[r²SCAN] Pd₅AlSi (P4/mmm, No. 123): Pd–Si nearest-neighbor distance = 2.43 Å, Pd–Al nearest-neighbor distance = 2.75 Å, distance between nearest palladium atoms = 2.75 Å
[r²SCAN] Cu4AuZn (P21/m): Cu–Zn nearest-neighbor distance = 2.51 Å, distance between nearest copper atoms = 2.53 Å, Cu–Au nearest-neighbor distance = 2.63 Å
[r²SCAN] HfTaMo₄ (Cmmm, No. 65): distance between nearest molybdenum atoms = 2.69 Å, Ta–Mo nearest-neighbor distance = 2.83 Å, Hf–Mo nearest-neighbor distance = 2.84 Å
[r²SCAN] Y₃CoGe₂ (Pnma, No. 62): Co–Ge nearest-neighbor distance = 2.46 Å, Y–Co nearest-neighbor distance = 2.80 Å
[r²SCAN] Na₂Hf(BO₃)₂ (R3̄, No. 148): B–O nearest-neighbor distance = 1.38 Å, Hf–O nearest-neighbor distance = 2.08 Å, Na–O nearest-neighbor distance = 2.36 Å
[r²SCAN] TaMnFeSi (F4̄3m, No. 216): Mn–Si nearest-neighbor distance = 2.51 Å, Ta–Fe nearest-neighbor distance = 2.51 Å, Ta–Mn nearest-neighbor distance = 2.51 Å
[r²SCAN+U+rVV10] C12H24Ca2CoN6O24 (P-1): O–H nearest-neighbor distance = 0.97 Å, C–H nearest-neighbor distance = 1.08 Å, O–N nearest-neighbor distance = 1.23 Å, C–O nearest-neighbor distance = 1.26 Å, C–N nearest-neighbor distance = 1.33 Å, Co–N nearest-neighbor distance = 2.08 Å
[r²SCAN] Na₄Y₃ScO₈ (R3̄m, No. 166): Sc–O nearest-neighbor distance = 2.18 Å, Y–O nearest-neighbor distance = 2.26 Å, Na–O nearest-neighbor distance = 2.47 Å
[r²SCAN+U+rVV10] KPbVCl₆ (P312, No. 149): V–Cl nearest-neighbor distance = 2.40 Å, Pb–Cl nearest-neighbor distance = 2.87 Å, K–Cl nearest-neighbor distance = 3.09 Å
[r²SCAN] Ra2BiCmO6 (C2/m): Bi–O nearest-neighbor distance = 2.12 Å, Cm–O nearest-neighbor distance = 2.29 Å, Ra–O nearest-neighbor distance = 2.92 Å
[r²SCAN] NiAs-type IrSb: Ir–Sb nearest-neighbor distance = 2.71 Å
[r²SCAN] Y₄Pt₅Cu (C2/m, No. 12): Pt–Cu nearest-neighbor distance = 2.63 Å, distance between nearest platinum atoms = 2.82 Å, Y–Pt nearest-neighbor distance = 2.86 Å
[r²SCAN+U] Fe₇(PO₄)₆ (P1̄, No. 2): P–O nearest-neighbor distance = 1.50 Å, Fe–O nearest-neighbor distance = 1.87 Å
[r²SCAN] CsNa₂BN₂ (I4/mmm, No. 139): B–N nearest-neighbor distance = 1.35 Å, Na–N nearest-neighbor distance = 2.51 Å, Cs–B nearest-neighbor distance = 3.18 Å
[r²SCAN] ZrRuRhZn (Pmmm, No. 47): Rh–Zn nearest-neighbor distance = 2.71 Å, Zr–Ru nearest-neighbor distance = 2.71 Å
[r²SCAN] YCu₂Ge₂ (I4/mmm, No. 139): Cu–Ge nearest-neighbor distance = 2.42 Å, Y–Ge nearest-neighbor distance = 3.10 Å
[r²SCAN] SrAg (Pnma, No. 62): distance between nearest silver atoms = 2.88 Å, Sr–Ag nearest-neighbor distance = 3.34 Å
[r²SCAN] Pd₄Zn₃In (R3̄m, No. 166): Pd–Zn nearest-neighbor distance = 2.58 Å, Pd–In nearest-neighbor distance = 2.72 Å
[r²SCAN] K₅ScO₄ (Pmmn, No. 59): Sc–O nearest-neighbor distance = 2.01 Å, K–O nearest-neighbor distance = 2.65 Å
[r²SCAN+U+rVV10] ZnCo₂Cl₆ (C2/c, No. 15): Zn–Cl nearest-neighbor distance = 2.26 Å, Co–Cl nearest-neighbor distance = 2.28 Å
[r²SCAN+rVV10] CsNaNpBr₆ (P3̄1c, No. 163): Np–Br nearest-neighbor distance = 2.77 Å, Na–Br nearest-neighbor distance = 2.92 Å, Cs–Br nearest-neighbor distance = 3.56 Å
[r²SCAN] Y₄AuPSe₂ (P2/m, No. 10): Y–P nearest-neighbor distance = 2.82 Å, Y–Au nearest-neighbor distance = 2.88 Å, Y–Se nearest-neighbor distance = 2.91 Å
[r²SCAN] Zn₂InGa₆ (C2/m, No. 12): distance between nearest zinc atoms = 2.48 Å, Zn–Ga nearest-neighbor distance = 2.53 Å, distance between nearest gallium atoms = 2.56 Å, In–Ga nearest-neighbor distance = 2.96 Å
[r²SCAN+rVV10] Rb₂Ag₂SnTe₄ (Fmm2, No. 42): Ag–Te nearest-neighbor distance = 2.78 Å, Sn–Te nearest-neighbor distance = 2.78 Å, Rb–Ag nearest-neighbor distance = 3.64 Å